Simulation summary

BaCuTe2 (P4/nmm), wavelength: 633, thickness: 10 by DFT (r2SCAN) → least plasma energy over polarisations 0.50 eV, reflectance at 633 nm 22 %, plasmonic quality −ε1/ε2 at 633 nm 0.00, lightness L* 54, redness a* 4, yellowness b* -12
Ba2IrC2 (P-3m1), wavelength: 633, thickness: 10 by DFT (PBE) → least plasma energy over polarisations 2.22 eV, reflectance at 633 nm 37 %, plasmonic quality −ε1/ε2 at 633 nm 0.00, lightness L* 67, redness a* 1, yellowness b* 0.00
Li3Ge (Fm-3m) by DFT (r2SCAN) → least plasma energy over polarisations 5.97 eV, share of sunlight that a flat surface absorbs 30 %, plasmonic quality −ε1/ε2 at 633 nm 4.21, reflectance at 633 nm 83 %, transmittance of daylight through a film 10 nm thick 90 %, contrast of the reflectance between polarisations at 633 nm 0 points
CsY4Se5 (P-6m2) by r2SCAN+rVV10 → least plasma energy over polarisations 0.39 eV, share of sunlight that a flat surface absorbs 56 %, plasmonic quality −ε1/ε2 at 633 nm 0.47, reflectance at 633 nm 44 %, transmittance of daylight through a film 200 nm thick 2 %, contrast of the reflectance between polarisations at 633 nm 3 points
CaMg7B2 (P3m1), wavelength: 564, thickness: 10 by DFT (PBEsol) → least plasma energy over polarisations 3.54 eV, ratio of the second-greatest to the greatest of the three principal plasma energies 1, reflectance at 564 nm 87 %, plasmonic quality −ε1/ε2 at 564 nm 3.02, lightness L* 95, redness a* 1
YZrN2 (R-3m) by DFT (r2SCAN) → least plasma energy over polarisations 6.05 eV, share of sunlight that a flat surface absorbs 31 %, plasmonic quality −ε1/ε2 at 633 nm 3.70, reflectance at 633 nm 81 %, contrast of the reflectance between polarisations at 633 nm 3 points, ratio of the second-greatest to the greatest of the three principal plasma energies 0.95
Sr2Ti2O5 (P4/mmm) by DFT (r2SCAN) → least plasma energy over polarisations 2.12 eV, share of sunlight that a flat surface absorbs 68 %, plasmonic quality −ε1/ε2 at 633 nm 0.00, reflectance at 633 nm 30 %, transmittance of daylight through a film 10 nm thick 93 %, contrast of the reflectance between polarisations at 633 nm 60 points
CdSb8As (R-3m) by r2SCAN+rVV10 → least plasma energy over polarisations 6.66 eV, mean ε2 of the transitions between bands from 800 to 2500 nm 86.7
YCI (C2/m) by DFT (r2SCAN) → least plasma energy over polarisations 0.58 eV, share of sunlight that a flat surface absorbs 61 %, plasmonic quality −ε1/ε2 at 633 nm 0.00, reflectance at 633 nm 32 %, transmittance of daylight through a film 10 nm thick 87 %
Ca2MgTl3 (P-3m1), wavelength: 555, thickness: 10 by DFT (PBEsol) → least plasma energy over polarisations 6.50 eV, ratio of the second-greatest to the greatest of the three principal plasma energies 0.95, reflectance at 555 nm 64 %, plasmonic quality −ε1/ε2 at 555 nm 0.94, lightness L* 84, redness a* 5
rock-salt SnSb (Fm-3m) by DFT (r2SCAN) → least plasma energy over polarisations 8.68 eV, share of sunlight that a flat surface absorbs 16 %, plasmonic quality −ε1/ε2 at 250 nm 0.24, reflectance at 250 nm 25 %, transmittance of daylight through a film 10 nm thick 14 %, contrast of the reflectance between polarisations at 250 nm 0 points
K2Ba2Pt (R-3m), wavelength: 633, thickness: 10 by DFT (r2SCAN) → least plasma energy over polarisations 2.71 eV, width of the clear window above the lowest plasmon 0.00 eV, reflectance at 633 nm 50 %, plasmonic quality −ε1/ε2 at 633 nm 0.75, lightness L* 72, redness a* -4
KSr3F6 (R-3m) by DFT (r2SCAN) → least plasma energy over polarisations 0.02 eV, share of sunlight that a flat surface absorbs 64 %
LiMg2In3 (Pmma), wavelength: 250, thickness: 10 by DFT (PBEsol) → least plasma energy over polarisations 6.39 eV, ratio of the second-greatest to the greatest of the three principal plasma energies 0.86, reflectance at 250 nm 83 %, plasmonic quality −ε1/ε2 at 250 nm 3.84, lightness L* 92, redness a* 0.00
LuHCl (R-3m) by r2SCAN+rVV10 → least plasma energy over polarisations 0.42 eV, share of sunlight that a flat surface absorbs 72 %, plasmonic quality −ε1/ε2 at 633 nm 0.00, reflectance at 633 nm 25 %, transmittance of daylight through a film 10 nm thick 54 %, contrast of the reflectance between polarisations at 633 nm 7 points
V2S5 (C2/m), wavelength: 633, thickness: 200 by DFT (PBEsol) → least plasma energy over polarisations 1.24 eV, ratio of the second-greatest to the greatest of the three principal plasma energies 0.66, reflectance at 633 nm 40 %, plasmonic quality −ε1/ε2 at 633 nm 0.00, lightness L* 69, redness a* 0.00
Sr2Pd2GeP (P-6m2) by r2SCAN+rVV10 → least plasma energy over polarisations 0.56 eV, share of sunlight that a flat surface absorbs 42 %, plasmonic quality −ε1/ε2 at 633 nm 0.40, reflectance at 633 nm 57 %
Cu2Te2I (Immm), wavelength: 1500, thickness: 10 by r2SCAN+rVV10 → least plasma energy over polarisations 0.71 eV, reflectance at 1500 nm 70 %, plasmonic quality −ε1/ε2 at 1500 nm 2.67, lightness L* 70, redness a* -6, yellowness b* 16
HfTe3 (P21/m), wavelength: 633, thickness: 10 by DFT (r2SCAN) → least plasma energy over polarisations 0.77 eV, reflectance at 633 nm 41 %, plasmonic quality −ε1/ε2 at 633 nm 0.00, lightness L* 67, redness a* 1, yellowness b* 8
AgCaO2 (Cmme) by r2SCAN+rVV10 → least plasma energy over polarisations 1.34 eV
Sc2Zr3S7 (P-1), wavelength: 633, thickness: 200 by DFT (PBEsol) → least plasma energy over polarisations 3.44 eV, ratio of the second-greatest to the greatest of the three principal plasma energies 0.86, reflectance at 633 nm 25 %, plasmonic quality −ε1/ε2 at 633 nm 0.00, lightness L* 54, redness a* 5
HfTa12O29 (I-4m2) by DFT (r2SCAN) → least plasma energy over polarisations 0.05 eV, share of sunlight that a flat surface absorbs 64 %, plasmonic quality −ε1/ε2 at 633 nm 0.00, reflectance at 633 nm 22 %, transmittance of daylight through a film 10 nm thick 89 %, contrast of the reflectance between polarisations at 633 nm 7 points
ThBeGe (P63/mmc), wavelength: 633, thickness: 10 by r2SCAN+rVV10 → least plasma energy over polarisations 2.97 eV, reflectance at 633 nm 54 %, plasmonic quality −ε1/ε2 at 633 nm 0.00, lightness L* 77, redness a* -1, yellowness b* 6
CaMgCd (P4/nmm), wavelength: 800, thickness: 10 by DFT (PBEsol) → least plasma energy over polarisations 3.89 eV, ratio of the second-greatest to the greatest of the three principal plasma energies 1, reflectance at 800 nm 83 %, plasmonic quality −ε1/ε2 at 800 nm 1.61, lightness L* 88, redness a* 1